Crystal, Space group, Functional, Remark, Result
Co1 Cs1 H5 Rb1, P21/m, GGA-PBEsol, -, total magnetic moment 0.00 μB/formula unit
ZnGaAsTe, Cc, r2SCAN+rVV10, -, magnetic moment per formula unit 0.00 μB
N4 Sc1 Ti4, C2/m, r²SCAN, -, total magnetic moment 0.00 μB/formula unit
As1 Co3, Pm-3n, PBEsol+SOC, another spin order may be lower, total magnetic moment per formula unit 4.05 μB
Bi2Ge2Te2Se3, P-3m1, vdW-DF3-opt2, -, magnetic moment 0.00 μB/formula unit
Pt3 Rb2 Tl5, R-3m, r²SCAN, -, total magnetic moment 0.00 μB per formula unit
Cl7 Cs1 Na2 Pb2, I4/mmm, r²SCAN, -, net magnetic moment 0.00 μB/formula unit
Ge1 O3 Rb2, Cmc21, r2SCAN+U, -, total magnetization per formula unit 0.00 μB